InGaAlP3 (space group Imm2) by DFT-r2SCAN (remark: without LO-TO splitting) -> highest Γ-point phonon frequency 434 cm⁻¹
CaMgSn (space group P-62m), at 600 K by DFT-r2SCAN -> phonon frequency at 50% of cumulative κ_lat (grain size 100 nm) 56 cm⁻¹, phonon frequency at 90% of cumulative κ_lat (grain size 100 nm) 103 cm⁻¹